rhombohedral LuLaO3 (R-3), free holes by r2SCAN + spin-orbit coupling → Seebeck coefficient α for a doping density of 1e+18/cm³ at 300 K 728 uV/K, Seebeck coefficient α for a doping density of 1e+19/cm³ at 300 K 529 uV/K, Seebeck coefficient α for a doping density of 1e+20/cm³ at 300 K 332 uV/K, Seebeck coefficient α for a doping density of 1e+21/cm³ at 300 K 140 uV/K
hexagonal AgYO2 (P63/mmc), n-type conduction by r2SCAN + spin-orbit coupling → Seebeck coefficient α for a doping density of 1e+18/cm³ at 300 K -446 uV/K, Seebeck coefficient α for a doping density of 1e+19/cm³ at 300 K -253 uV/K, Seebeck coefficient α for a doping density of 1e+20/cm³ at 300 K -93 uV/K